Simulation summary

[DFT (r2SCAN)] Al₁₀Co₂Y(001) surface [Cmcm, no. 63], terminated by Al over Al and Co₂Al₂: work function = 4.32 eV